First-principles data

## Al1 Sr6 Zn1 [No. 65]
r2SCAN meta-GGA results
unit cell volume (Z = 2): 682.2 Å³

## Ag1 Ca1 F6 Rh1 [No. 102]
r2SCAN meta-GGA results
cell volume V: 268.2 Å³
number of formula units Z: 2

## B1 Nb1 Zn1 [No. 63]
r2SCAN meta-GGA results
volume of the unit cell (12 atoms): 151.3 Å³

## YMg16Al12 [I-43m]
r2SCAN meta-GGA results
volume of the unit cell (58 atoms): 1150 Å³

## NaInGe2O6 pyroxene
HSE06 hybrid DFT results
unit cell volume (Z = 4): 508.8 Å³

## Mo1 O6 Sc2 [No. 150]
r2SCAN+U results
unit cell volume (27 atoms): 314.0 Å³

## orthorhombic CsPbBr3 [Pnma]
r2SCAN meta-GGA results
cell volume: 769.6 Å³
number of formula units Z: 4
volume per atom: 38.48 Å³

## NaGaSbH [P63mc]
DFT (PBEsol) results
volume of the unit cell: 172.7 Å³
number of formula units Z: 2

## LiLa2TaO6 [P21/c]
MACE-MPA-0 (machine-learned potential) results
unit cell volume (20 atoms): 266.2 Å³

## Ag2 Cd1 F8 Zn1 [No. 2]
r2SCAN meta-GGA results
volume of the unit cell: 169.0 Å³
number of formula units Z: 1
volume per atom: 14.08 Å³

## Al4 As3 P1 [No. 115]
DFT (PBEsol) results
unit cell volume: 177.7 Å³
number of formula units Z: 1
volume per atom: 22.22 Å³

## CSe2 [P42/mnm]
MACE-MPA-0+D3(BJ) (machine-learned potential) results
volume of the conventional unit cell: 171.4 Å³
number of atoms in the cell: 6
volume per atom: 28.57 Å³